Computed values

MgB₂C₂ [Cmce] by HSE06+SOC → ratio of electrical conductivity to relaxation time at 900 K without doping 0.00022 ×10¹⁸ per Ω m s
LaRh₃Si₂ [P6/mmm] by r2SCAN+SOC (remark: The undoped crystal's own electrons and holes change the coefficient by 10 μV/K or more up to 10²¹ per cm³ at 300 K, up to 10²¹ at 600 K and up to 10²¹ at 900 K, and the second set's often at heavier doping and lower temperature too. Those values, of which some even have their sign reversed, hang on the overlap, and on giving electrons and holes the same relaxation time) → σa/τ (undoped, 300 K) 160 ×10¹⁸ per Ω m s, σa/τ (undoped, 600 K) 160 ×10¹⁸ per Ω m s, σa/τ (undoped, 900 K) 160 ×10¹⁸ per Ω m s, intrinsic electrical conductivity in the c direction divided by the relaxation time at 300 K 1100 ×10¹⁸ per Ω m s, intrinsic electrical conductivity in the c direction divided by the relaxation time at 600 K 1100 ×10¹⁸ per Ω m s, intrinsic electrical conductivity in the c direction divided by the relaxation time at 900 K 1100 ×10¹⁸ per Ω m s